At the DFT (r2SCAN) level, a dilute Sc solute on W's site in W2C [P-31m] (remark: with a chemical potential of 0.0 eV for the replaced atom) shows a heat of solution from its element of -1.62 eV. According to DFT (r2SCAN), a dilute Rh solute in tetragonal ScZrN2 [No. 123] (remark: it replaces Sc; with a chemical potential of -3.49 eV for the replaced atom) has a heat of solution from its element of 1.82 eV. According to DFT (r2SCAN), a dilute Mn solute in tetragonal Nb5Te4 [No. 87] (remark: it replaces Nb; with a chemical potential of 0.0 eV for the replaced atom) has a heat of solution from its element of 0.05 eV. At the DFT (r2SCAN) level, a dilute Hf solute in V2AlC MAX phase [P63/mmc] (remark: it replaces V; with a chemical potential of -0.86 eV for the replaced atom) shows a heat of solution from its element of -0.53 eV. At the DFT (r2SCAN) level, a dilute Hf solute in CsCl-type RuAl (remark: it replaces Al; with a chemical potential of -1.42 eV for the replaced atom) shows a heat of solution from its element of -1.75 eV. According to r2SCAN+rVV10, a dilute Cu solute in tetragonal LaScSb [No. 139] (remark: it replaces Sb; with a chemical potential of -3.01 eV for the replaced atom) has a heat of solution from its element of 0.21 eV. At the DFT (r2SCAN) level, a dilute Co solute in cubic Ti8CN7 [No. 225] (remark: it replaces Ti; with a chemical potential of -2.24 eV for the replaced atom) shows a heat of solution from its element of 1.57 eV. At the DFT (r2SCAN) level, a dilute As solute in monoclinic ordered NiGe0.75Si0.25 [No. 11] (remark: it replaces Si; with a chemical potential of -0.53 eV for the replaced atom) shows a heat of solution from its element of -0.06 eV. According to DFT (r2SCAN), a dilute Ge solute in Ru7IrO16 [Immm] (remark: it replaces Ru; with a chemical potential of -1.38 eV for the replaced atom) has a heat of solution from its element of -2.94 eV. According to DFT (r2SCAN), a dilute W solute in eta2-CuAl [No. 12] (remark: it replaces Cu; with a chemical potential of -0.32 eV for the replaced atom) has a heat of solution from its element of 1.40 eV. According to DFT (r2SCAN), a dilute Ta solute in orthorhombic HfMoN2 [No. 62] (remark: it replaces Mo; with a chemical potential of 0.0 eV for the replaced atom) has a heat of solution from its element of -1.34 eV. At the DFT (r2SCAN) level, a dilute Ga solute in tetragonal Zr3Ge [No. 86] (remark: it replaces Ge; with a chemical potential of -2.42 eV for the replaced atom) shows a heat of solution from its element of -1.52 eV. According to DFT (r2SCAN), a dilute Al solute in tetragonal LaB2C2 [No. 127] (remark: it replaces B; with a chemical potential of -0.83 eV for the replaced atom) has a heat of solution from its element of 1.93 eV.